Calculated properties

With r2SCAN + spin-orbit coupling, we obtain for n-type conduction in K2CuP (space group Cmcm, no. 63) a peak τ-scaled power factor σS²/τ at 300 K under the constraint abs(S) ≥ 100 μV K⁻¹ of 3.5 ×10¹⁰ W/(m K² s), a peak τ-scaled power factor σS²/τ at 600 K under the constraint abs(S) ≥ 100 μV K⁻¹ of 10 ×10¹⁰ W/(m K² s) and a peak τ-scaled power factor σS²/τ at 900 K under the constraint abs(S) ≥ 100 μV K⁻¹ of 23 ×10¹⁰ W/(m K² s). Calculations on VFeCoNi (space group Pmmm, no. 47) (under an applied pressure of 3 GPa) with vdW-DF-C09 (remark: doubtful: the cells may be in different spin or electronic states, so their differences needn't come from the stated change) yield a density of states N(E) averaged over approximately E_F ± 0.4 eV of 0.743 states/eV per atom, an electron spin polarization in an energy window around E_F of -35.59 % and a maximum local spin moment of 1.586 μ_B. With r2SCAN+U+rVV10, we obtain for Pb2Cu10O4(SeO3)4Cl7 (space group Cm, no. 8) a T_MF of 127 K, a Curie-Weiss temperature θ_CW of -48 K and a magnon band width of 63 meV. Calculations on K2BaI4 (space group C2/m) with r2SCAN + spin-orbit coupling yield a spin splitting ΔE_VB of 0.00 meV, a spin-splitting coefficient α_VB of 0.00 eV Å, a spin-splitting energy ΔE (CB) of 0.00 meV and a CB spin-splitting coefficient α of 0.00 eV Å.